DFT results

Calculations on 2H-NbSe<sub>2</sub> (space group #194) with r2SCAN+rVV10 yield a magnetisation of 0.15 T and a spin polarisation at Fermi level of -55 %.

With r2SCAN, we obtain for Ce<sub>3</sub>N<sub>6</sub>Ta<sub>2</sub> (space group #139) a magnetisation of 0.22 T and a spin polarisation at Fermi level of 59 %.

With r2SCAN, we obtain for Zr4TiNi (space group P4/mcc) a magnetisation of 0.10 T and a spin polarisation at Fermi level of 22 %.

Calculations on CrS<sub>6</sub>Tl<sub>3</sub>U<sub>2</sub> (space group #12) with r2SCAN+rVV10 yield a magnetisation of 0.35 T and a spin polarisation at Fermi level of 100 %.

With r2SCAN+U, we obtain for Br<sub>6</sub>CeKPb (space group #163) a magnetisation of 0.033 T.

With r2SCAN+U+rVV10, we obtain for CaCl<sub>6</sub>Mn (space group #5) a magnetisation of 0.17 T.

Calculations on La<sub>2</sub>Mg<sub>5</sub>Sc (space group #139) with r2SCAN yield a magnetisation of 0.040 T and a spin polarisation at Fermi level of -8 %.

Calculations on CrCl<sub>3</sub>·6H<sub>2</sub>O (space group #15) with r2SCAN+U+rVV10 yield a magnetisation of 0.15 T.

With r2SCAN+U, we obtain for CaFeMg<sub>30</sub>O<sub>32</sub> (space group #123) a magnetisation of 0.077 T.

With r2SCAN, we obtain for Al<sub>3</sub>AmO<sub>7</sub>Yb (space group #35) a magnetisation of 0.45 T and a spin polarisation at Fermi level of 100 %.

Calculations on GeHf<sub>2</sub>Mn<sub>3</sub> (space group #166) with r2SCAN yield a magnetisation of 0.20 T and a spin polarisation at Fermi level of -18 %.

With r2SCAN+rVV10, we obtain for Fr2OsCl6 (space group Fm-3m) a magnetisation of 0.086 T.

With r2SCAN, we obtain for Ca<sub>8</sub>In<sub>3</sub> (space group #2) a magnetisation of 0.020 T and a spin polarisation at Fermi level of 42 %.

With r2SCAN, we obtain for LaMg2MnN4 (space group Pmn21) a magnetisation of 0.21 T.

With r2SCAN, we obtain for Fe3Pd2Pt (space group Cmmm) a magnetisation of 1.50 T and a spin polarisation at Fermi level of -60 %.

Calculations on Rb4NpSe5 (space group I4) with r2SCAN+rVV10 yield a magnetisation of 0.032 T and a spin polarisation at Fermi level of 100 %.

With r2SCAN, we obtain for GeMnTa (space group #62) a magnetisation of 0.57 T and a spin polarisation at Fermi level of -16 %.

With r2SCAN, we obtain for Fe3Ir8 (space group C2/m) a magnetisation of 0.25 T and a spin polarisation at Fermi level of -10 %.

With r2SCAN, we obtain for Co<sub>6</sub>Fe<sub>6</sub>La<sub>2</sub>P<sub>7</sub> (space group #174) a magnetisation of 0.16 T and a spin polarisation at Fermi level of 79 %.

Calculations on Cs<sub>3</sub>EuO<sub>6</sub>Sb<sub>2</sub> (space group #164) with r2SCAN yield a magnetisation of 0.26 T.

Calculations on La2Mn3Sb3O14 (space group C2/m) with r2SCAN+U yield a magnetisation of 0.17 T.

Calculations on AuCr<sub>2</sub>S<sub>4</sub> (space group #227) with r2SCAN yield a magnetisation of 0.47 T and a spin polarisation at Fermi level of 60 %.

Calculations on Co<sub>6</sub>Cr<sub>5</sub>Ru (space group #65) with r2SCAN yield a magnetisation of 1.63 T and a spin polarisation at Fermi level of 67 %.

With r2SCAN, we obtain for Ca5Zn2Sb (space group I4/mcm) a magnetisation of 0.078 T and a spin polarisation at Fermi level of 32 %.